crystal & space group & system & theory & MLP-based SCPH phonon entropy S_ph at 100 K [J/(mol K)] & temperature above which the structure is dynamically stable by SCPH with a machine-learning interatomic potential [K] \\
\hline
RbCd2 & P6_3/mmc, hexagonal & temperature: 100 & PET-OMat, anharmonic (SCPH), on a structure that the potential relaxed and DFT didn't & 98.7 & 0.0 \\